{"formula": "Tb2ScNi2", "sg": "C2/m", "xc": "DFT (r2SCAN)", "cell volume V [Å³]": 421.4, "number of atoms in the cell": 20}
{"formula": "Sc3AlO6", "sg": "Cmc21", "xc": "DFT (r2SCAN)", "unit cell volume (Z = 4) [Å³]": 434.8, "volume per atom [Å³]": 10.87}
{"formula": "AgZnInTe3", "sg": "Cm", "xc": "r²SCAN+rVV10", "unit-cell volume [Å³]": 379.9, "number of formula units Z": 2, "volume per atom [Å³]": 31.66}
{"formula": "Au4Cr", "sg": "I4/m", "xc": "PET-OMat-S (machine-learned potential)", "unit cell volume (10 atoms) [Å³]": 172.6}
{"formula": "NiI3", "sg": "C2/m", "xc": "r²SCAN+U+rVV10", "cell volume V (Z = 4) [Å³]": 507.4}
{"formula": "Cu2Se3S", "sg": "P2_1", "xc": "DFT (r2SCAN)", "unit cell volume [Å³]": 221.4, "number of formula units Z": 2}
{"formula": "PbCdSe2", "sg": "P4/mmm", "xc": "DFT (PBEsol)", "unit-cell volume (Z = 1) [Å³]": 101.5}
{"formula": "Ga2Zn2Se5", "sg": "P-3m1", "xc": "DFT (LDA)", "unit cell volume [Å³]": 173.7, "number of atoms in the cell": 9, "volume per atom [Å³]": 19.30}
{"formula": "Cu2SnTe3", "sg": "Cc", "xc": "r²SCAN+rVV10", "cell volume V (24 atoms) [Å³]": 677.5, "volume per atom [Å³]": 28.23}
{"formula": "SnAl2In2Te4", "sg": "P-4", "xc": "r²SCAN+rVV10", "unit-cell volume [Å³]": 603.0, "number of atoms in the cell": 18}
{"formula": "Ga3In3SeTe5", "sg": "Cm", "xc": "rVV10", "unit cell volume [Å³]": 790.2, "number of formula units Z": 2, "volume per atom [Å³]": 32.93}
{"formula": "InPdAu2", "sg": "I4/mmm", "xc": "PET-OMat-S (machine-learned potential)", "conventional cell volume [Å³]": 144.2, "number of atoms in the cell": 8}
{"formula": "Zn2GeSiP4", "sg": "I-4", "xc": "DFT (LDA)", "volume of the unit cell [Å³]": 299.8, "number of atoms in the cell": 16}
{"formula": "Cu2NaSbS4", "sg": "I-42m", "xc": "hybrid DFT (HSE06)", "unit cell volume [Å³]": 352.2, "number of formula units Z": 2, "volume per atom [Å³]": 22.01}
{"formula": "K2TeSe2", "sg": "Cmc2_1", "xc": "r²SCAN+rVV10", "unit-cell volume [Å³]": 626.0, "number of formula units Z": 4}
{"formula": "InZn2Mg4", "sg": "R-3m", "xc": "DFT (r2SCAN)", "unit cell volume (hexagonal axes, Z = 3) [Å³]": 435.0, "volume per atom [Å³]": 20.72}
{"formula": "Ca6SnSiNF", "sg": "F-43m", "xc": "DFT (PBEsol)", "volume of the unit cell [Å³]": 877.6, "number of formula units Z": 4, "volume per atom [Å³]": 21.94}
{"formula": "Hg2Mg4SeSTe4", "sg": "C2", "xc": "DFT (r2SCAN)", "volume of the unit cell [Å³]": 749.3, "number of atoms in the cell": 24, "volume per atom [Å³]": 31.22}
{"formula": "Co2Mn3SnP6O24", "sg": "P1", "xc": "r²SCAN+U", "volume of the unit cell [Å³]": 433.1, "number of atoms in the cell": 36}
{"formula": "Sc3Ga2N5", "sg": "I4/mmm", "xc": "PET-MAD-S 1.6 (machine-learned potential)", "volume of the unit cell [Å³]": 211.7, "number of formula units Z": 2}
{"formula": "LaY2In2", "sg": "Cmcm", "xc": "DFT (r2SCAN)", "conventional cell volume (20 atoms) [Å³]": 594.2}
{"formula": "Co4CuRhAl2", "sg": "Cmmm", "xc": "PET-OMat-S (machine-learned potential)", "unit cell volume [Å³]": 192.2, "number of formula units Z": 2}
{"formula": "TiSiN", "sg": "I-4m2", "xc": "RPBE", "cell volume V [Å³]": 139.3, "number of atoms in the cell": 12, "volume per atom [Å³]": 11.60}
{"formula": "IrFe2Si", "sg": "P-43m", "xc": "DFT (r2SCAN)", "unit cell volume (Z = 4) [Å³]": 193.3}
{"formula": "Ge", "sg": "P-3m1", "xc": "DFT (r2SCAN)", "unit cell volume (20 atoms) [Å³]": 459.6}
{"formula": "RuSc4Sb", "sg": "P2_1/m", "xc": "DFT (r2SCAN)", "unit-cell volume (12 atoms) [Å³]": 254.6}
{"formula": "Ga2TeSH2", "sg": "P1", "xc": "r²SCAN+D3(BJ)", "conventional cell volume (12 atoms) [Å³]": 255.7}
{"formula": "SnGe4Si7", "sg": "P3m1", "xc": "AM05+SOC", "unit cell volume (12 atoms) [Å³]": 264.9}
{"formula": "TaMnBe", "sg": "Cmcm", "xc": "DFT (r2SCAN)", "volume of the unit cell (24 atoms) [Å³]": 305.3}
{"formula": "Al3Ni2Ti", "sg": "P-3m1", "xc": "DFT (PBE)", "cell volume [Å³]": 84.06, "number of atoms in the cell": 6}
{"formula": "Nb2AsP", "sg": "Pc", "xc": "PET-MAD-S 1.6 (machine-learned potential)", "volume of the conventional unit cell [Å³]": 134.1, "number of formula units Z": 2, "volume per atom [Å³]": 16.76}
{"formula": "GaFeF6", "sg": "R-3", "xc": "r²SCAN+U", "cell volume (hexagonal axes, 24 atoms) [Å³]": 289.4}